Computed values

When tetragonal perovskite SRO [I4/mcm, No. 140] is calculated with RPBE, the unit cell volume (Z = 4) is 256.6 Å³ and the volume per atom is 12.83 Å³.
When LiHgP [F-43m] is calculated with LDA, the unit cell volume is 217.1 Å³, the number of formula units Z is 4 and the volume per atom is 18.09 Å³.
When orthorhombic Ag3Sn is calculated with PET-MAD-S 1.6 (machine-learned potential), the unit cell volume (Z = 2) is 151.0 Å³.
When orthorhombic Hf2 O8 Si1 Zr1 [Cmm2, No. 35] is calculated with MACE-MPA-0 (machine-learned potential), the unit cell volume (24 atoms) is 278.0 Å³.